DFT results

[PBEsol on HSE06 bands + SOC] ordered Mg₀.₇₅Cd₀.₂₅Te (P4̄3m, No. 215), hole transport: highest phonon energy ħω_max = 35 meV
[r²SCANh] PdNiF₆ (R3̄, No. 148), shear strain of +2.25% between the [0001] and [112̄0] directions: net spin moment = 0.25 Bohr magnetons per atom; vs measured: unstrained PdNiF6 (LiSbF6 type, R-3): saturation moment per atom = 0.177 μB (4.2 K, magnetization vs 1/H)
[r²SCAN] Ba2AgAl3 (Cm) (remark: metallic, and in good metals electrons carry most of the heat): K/μ = 2.32, speed of longitudinal sound waves = 3.47 km s⁻¹, shear sound velocity = 1.82 km s⁻¹, v_m = 2.03 km s⁻¹, Debye temperature (Θ_D) = 197 K, κ_L,min = 0.42 W/(m K)
[r²SCAN+rVV10] NdSbTe (P4/nmm, No. 129): ρ = 7.34 g cm⁻³
[r²SCAN] AgHgBeInTe₄ (I4̄, No. 82): ΔE_f = -0.32 eV per atom
[r²SCAN] Sc6ZnBi2 (P-62m): Sc 3d PDOS per atom integrated over occupied states = 1.9, Sc 3d-band center vs. E_F (occupied states) = -1.45 eV, Zn 3d PDOS per atom integrated over occupied states = 9.9, Zn 3d-band center vs. E_F (occupied states) = -7.06 eV, Bi 6s PDOS per atom integrated over occupied states = 1.7, Bi 6s-band center vs. E_F (occupied states) = -11.72 eV
[r²SCAN] Sr₆CuAg₂ (C2/m, No. 12): average Bader charge of Sr = 0.99 e, average Bader charge of Cu = -1.87 e, average Bader charge of Ag = -2.02 e
[r²SCAN with HSE06 band edges] K-phase YSiO₂N (C2/c, No. 15), nitrogen-site vacancy, Wyck. 8f, x/a = 0.1, y/b = 0.34, z/c = 0.12 (remark: further charges may be stable; By its imaginary polar vibration the perfect crystal would distort at 0 K, and these numbers are for the undistorted form): emission linewidth at 300 K for electron capture by the +3 charge state = 0.93 eV